Computed values

Formula, Space group, Theory, Result
Ag₂AuSc, Pmmn, DFT-r2SCAN, energy above the hull (EAH) 44 meV per atom; atomization energy per atom 3.72 eV per atom; electronic DOS g(E_F) 0.39 per eV per atom; band value of the electronic specific heat coefficient 3.68 mJ/(mol K²); crystallographic density D_x 10.55 g cm⁻³; spin-orbit-corrected formation energy per atom -0.431 eV per atom
Cu2NiSnO4, P2/m, "r2SCAN, quasi-harmonic to first order, at constant pressure, with the electrons' part, if any", "C_P (r²SCAN, T = 300 K) 158.4 J/(mol K)"